Computed values

According to r2SCAN+rVV10, monoclinic rubidium potassium indium chloride (Rb$_3$K$_2$InCl$_6$) (C2/m) has an electrons per atom (filled shells, In 5p) of 0.8, an electrons per atom (filled shells, Cl 3p) of 5.7 and a band centre from the valence band top (filled shells, Cl 3p) of -2.14 eV.